Calculated properties

Sr2Pd3AgIn4 [P-4m2]
functional: r2SCAN
EFG V$_{zz}$ (Sr): -0.49 ×10²¹ V/m²
EFG asymmetry parameter η at the Sr site: 0.61
magnitude of C$_Q$(Sr): 3.60 MHz
highest Sr NQR frequency: 0.582 MHz
EFG V$_{zz}$ (Ag): 8.44 ×10²¹ V/m²
EFG asymmetry parameter η at the Ag site: 0.00

NaSi [C2/c]
functional: r2SCAN
B/G: 1.84
longitudinal sound velocity v$_L$: 4.45 km/s
transverse sound velocity: 2.50 km/s
average sound velocity: 2.78 km/s
θ$_{Debye}$: 288 K
κ$_L$,min: 0.64 W/(m·K)

ordered KScTe0.5Se0.5S [Cm, no. 8]
functional: MACE-MPA-0 (machine-learned potential)
S-wave velocity of the polycrystalline material: 2.503 km/s
θ$_D$ from the mean sound velocity: 277.3 K

La2Ni2GeSi [P-6m2]
functional: r2SCAN
occupation n_4s per Ge atom: 1.4
Ge 4s-band center vs. E$_F$ (occupied states): -8.50 eV
occupation n_4p per Ge atom: 3.1
Ge 4p-band center vs. E$_F$ (occupied states): -2.35 eV
occupation n_3p per Si atom: 3.1
Si 3p-band center vs. E$_F$ (occupied states): -2.29 eV

MgO$_2$H$_2$(0001) on top of HfS$_2$(0001)
functional: r2SCAN+rVV10
ideal work of separation: 0.25 J m⁻²
closest atomic contact across the interface: 2.40 Å
interface dipole potential step ΔV: -0.60 eV

Cu$_2$Sn$_3$SiN$_4$ [Cm]
functional: r2SCAN+rVV10
ρ$_{calc}$: 5.19 g/cc
energy above the convex hull of competing phases: 125 meV per atom
cohesion energy: 4.47 eV atom⁻¹
DOS at E$_F$: 0.20 per eV per atom

amorphous Ta-Zr-Al-O (cation ratio Ta:Zr:Al = 68:18:14)
functional: r2SCAN+rVV10
remark: a learned potential made the glass
specific heat capacity in the harmonic approximation at 100 K: 0.138 J g⁻¹ K⁻¹
specific heat capacity in the harmonic approximation at 150 K: 0.206 J g⁻¹ K⁻¹
specific heat capacity in the harmonic approximation at 200 K: 0.259 J g⁻¹ K⁻¹
specific heat capacity in the harmonic approximation at 250 K: 0.300 J g⁻¹ K⁻¹
specific heat capacity in the harmonic approximation at 300 K: 0.331 J g⁻¹ K⁻¹
specific heat capacity in the harmonic approximation at 400 K: 0.373 J g⁻¹ K⁻¹

Cr3Sn2Se8 [C2/m]
functional: r2SCAN
remark: metallic, and in good metals electrons carry most of the heat
B/G: 1.44
longitudinal sound velocity v$_L$: 3.84 km/s
transverse sound velocity: 2.31 km/s
average sound velocity: 2.55 km/s
θ$_{Debye}$: 265 K
κ$_L$,min: 0.57 W/(m·K)

Mn$_2$MoN [R$\bar{3}$m]
functional: PBEsol
remark: not the ground state
atomic volume: 11 Å³ per atom

La$_3$Th$_2$UN$_6$ [C2/m]
functional: r2SCAN
DOS at the Fermi level: 0.34 per eV per atom

AgBiBr$_4$ [P2/m]
functional: r2SCAN+rVV10
E above hull: 16 meV per atom
cohesion energy: 2.61 eV atom⁻¹
ρ$_{calc}$: 5.67 g/cc
formation energy with SOC: -0.608 eV atom⁻¹

C$_2$H$_4$N$_2$Se$_2$ [P2$_1$/c]
functional: HSE06+D3(BJ)
calculated direct gap E$_g$,dir: 2.668 eV
hole conductivity effective mass (directional harmonic mean): 1.234 m0

LaCu$_{12}$Be [Fm$\bar{3}$c]
functional: r2SCAN
λ at the reflectance dip: 420 nm
R at the reflectance dip: 57 %

BaBi$_2$B$_4$O$_{10}$ [P2$_1$/c], fluorine substituting for oxygen, crystallographic site 4e at (0.44, 0.12, 0.41), synthesis conditions most favoring the defect
functional: r2SCAN with HSE06 band edges
ΔH$_f$ (E$_F$ = E$_{VBM}$ + E$_g$/2): 0.46 eV

Ag(100) on top of ZnGa$_2$Te$_4$(100)
functional: r2SCAN+rVV10
closest atomic contact across the interface: 2.70 Å
interface dipole potential step ΔV: -0.72 eV

La$_2$Rh$_2$Ga [Immm]
functional: r2SCAN
remark: metallic, and in good metals electrons carry most of the heat
B/G: 4.46
longitudinal sound velocity v$_L$: 3.81 km/s
transverse sound velocity: 1.58 km/s
average sound velocity: 1.79 km/s
θ$_{Debye}$: 190 K
κ$_L$,min: 0.49 W/(m·K)

Hf$_3$Al [Pm$\bar{3}$n]
functional: HISS
atomic volume: 21 Å³ per atom

RbZn2In2F7 [R32]
functional: r2SCAN shifted to the HSE06 gap
zero-frequency electronic refractive index: 1.78
ε$_∞$: 3.17
n(589 nm): 1.91
zero-frequency electronic birefringence Δn(0): 0.198
Δn at 589 nm: 0.309
direct absorption onset at α = 1 μm⁻¹: 2.95 eV

MnCr2RuO8 [Cmmm]
functional: r2SCAN+U
closest Cr–O contact distance: 1.90 Å
closest Mn–O contact distance: 1.90 Å
closest Ru–O contact distance: 1.92 Å

NaCaB5O6(OH)6·5H2O [P-1]
functional: RPBE
bulk modulus K: 18 GPa

Sr$_2$HgBi$_2$ [Cmc2$_1$]
functional: r2SCAN+rVV10
atomic volume: 35 Å³ per atom

Y$_2$WO$_6$ [P2$_1$2$_1$2$_1$]
functional: r2SCAN
binding energy per atom relative to free atoms (SOC included): 6.94 eV atom⁻¹

TaNbSi$_2$N$_6$ [Pmc2$_1$]
functional: r2SCAN
ρ$_{calc}$: 5.89 g/cc
energy above the convex hull of competing phases: 84 meV per atom
cohesion energy: 6.39 eV atom⁻¹

MgCdBeZnS4 [I-4]
functional: PBEsol
hole conductivity effective mass (directional harmonic mean): 0.489 m0

MgRhAuIn [P4mm]
functional: r2SCAN
calculated E$_g$^SOC: 0.00 eV

Rb$_2$PdF$_6$ [P6$_3$mc], T = 300 K
functional: r2SCAN
median phonon MFP for thermal transport: 5.6 nm
median speed of heat-carrying phonons: 1.6 km/s
median τ of heat-carrying phonons: 3.4 ps

C24H32CuN4O6 [P-1]
functional: r2SCAN+rVV10
fully spin-polarised energy range at the top of the valence band: 0.38 eV
conduction band edge splitting ΔE$_c$ between spin channels: 1.58 eV

In$_6$Se$_3$S$_2$ [R$\bar{3}$m]
functional: r2SCAN+rVV10
bulk modulus K: 43 GPa

Rb$_4$IrO$_4$ [C2/m]
functional: r2SCAN shifted to the HSE06 gap
index of refraction at 589 nm along a principal axis tilted 29° from a: 1.73
refractive index at 589 nm in a direction 33° from the b axis: 2.04
n(589 nm) at 54° from c: 2.05

Co$_3$OF$_5$ [Amm2]
functional: r2SCAN+U
mean Bader charge on cobalt atoms: 1.63 e
mean Bader charge on oxygen atoms: -1.05 e
mean Bader charge on fluorine atoms: -0.77 e

ScNi2In [Pmma]
functional: r2SCAN
occupation n_3d per Sc atom: 1.9
Sc 3d-band center vs. E$_F$ (occupied states): -2.16 eV
occupation n_3d per Ni atom: 8.9
Ni 3d-band center vs. E$_F$ (occupied states): -1.94 eV
occupation n_5s per In atom: 1.2
In 5s-band center vs. E$_F$ (occupied states): -6.23 eV

Fe$_4$Ni$_5$ [I4/mmm]
functional: PBEsol
a-axis resistivity at 300 K: 2.6 μΩ-cm
resistivity ρ$_c$ at T = 300 K: 2.7 μΩ-cm